{"compound": "SbPS₄", "space_group": "C2, #5", "method": "r²SCAN+D4", "volume of the conventional unit cell (Z = 2) [Å³]": 291.1}